formula & symmetry & functional & result \\
\hline
Na$_{2}$ZnSn$_{2}$S$_{6}$ & Fdd2, #43 & HSE06+D3 & volume of the unit cell (Z = 8) 2127 Å³ \\
KTaSe$_{2}$ & P6$_{3}$/mmc, #194 & LDA & volume of the conventional unit cell (8 atoms) 170.2 Å³; volume per atom 21.28 Å³ \\
V$_{5}$Co & P4/mmm, #123 & PET-OMat-S (machine-learned potential) & cell volume V 77.26 Å³; number of formula units Z 1; volume per atom 12.88 Å³ \\
MoWSeS$_{3}$ & Cm, #8 & r2SCAN+D3(BJ) & cell volume 446.0 Å³; number of formula units Z 4 \\
PbMg$_{3}$SeTe$_{3}$ & Pmm2, #25 & LDA & conventional cell volume 271.0 Å³; number of atoms in the cell 8 \\
LiF & - & PBE & conventional cell volume (8 atoms) 67.28 Å³ \\
FeVO$_{4}$ & Cmmm, #65 & MACE-MPA-0 (machine-learned potential) & unit cell volume (Z = 2) 126.5 Å³ \\
2H-NbTe$_{2}$ & - & rev-vdW-DF2 & volume of the unit cell (6 atoms) 161.5 Å³; volume per atom 26.91 Å³ \\
LaHoZn$_{2}$ & Fm-3m, #225 & r2SCAN & conventional cell volume (16 atoms) 388.5 Å³ \\
VTa$_{5}$Pt$_{2}$ & P-4m2, #115 & PBEsol & unit cell volume 131.2 Å³; number of formula units Z 1 \\
Rh$_{3}$Cd$_{2}$Sb & P-3m1, #164 & r2SCAN+D3(BJ)-ATM+SOC & volume of the conventional unit cell (Z = 1) 97.41 Å³; volume per atom 16.23 Å³ \\
SnSiC2 & P-4m2 & PBE & volume of the unit cell (4 atoms) 52.93 Å³ \\
TaNb$_{5}$C$_{6}$ & P6$_{3}$/mcm, #193 & r2SCAN & cell volume 268.6 Å³; number of atoms in the cell 24; volume per atom 11.19 Å³ \\
Ti$_{3}$Ta$_{5}$ & P4/mmm, #123 & r2SCAN & volume of the unit cell (Z = 1) 141.6 Å³ \\
ZrAg & R-3m, #166 & rVV10 & unit cell volume (hexagonal axes) 123.6 Å³; number of atoms in the cell 6 \\
Al$_{5}$N$_{2}$PAs$_{2}$ & Cm, #8 & PET-OMat-S (machine-learned potential) & unit-cell volume 334.6 Å³; number of formula units Z 2 \\
ordered Hf$_{0.5}$Ti$_{0.5}$Ga$_{2}$Al$_{3}$ & I$\bar{4}$2m & HSE06 & unit cell volume (24 atoms) 419.0 Å³; volume per atom 17.46 Å³ \\
TaNbS8 & P422 & r2SCAN & cell volume 187.8 Å³; number of atoms in the cell 10 \\
AuCu3-type ScIn$_{3}$ & Pm-3m, #221 & r2SCAN & conventional cell volume 90.84 Å³; number of atoms in the cell 4 \\
HfTiAg & P4/nmm & MACE-MPA-0 (machine-learned potential) & conventional cell volume (6 atoms) 112.6 Å³ \\
CsCo$_{2}$Se$_{3}$ & Cmcm, #63 & r2SCAN+rVV10 & volume of the unit cell (Z = 4) 634.6 Å³ \\
TiMoN$_{2}$ & P-3m1, #164 & PET-OMAD-S (machine-learned potential) & conventional cell volume 38.46 Å³; number of formula units Z 1; volume per atom 9.616 Å³ \\
MnNi$_{4}$Cu$_{3}$ & P4/mmm, #123 & PBEsol & volume of the conventional unit cell 86.96 Å³; number of atoms in the cell 8 \\
cubic CsCdBr$_{3}$ & - & r2SCAN+rVV10 & conventional cell volume (5 atoms) 165.9 Å³ \\